DFT results

compound, symmetry, theory, volume of the conventional unit cell [Å³], number of formula units Z, volume per atom [Å³]
Ag2SbSeTe2, Cmc21, r²SCAN, 737.9, 4, 30.75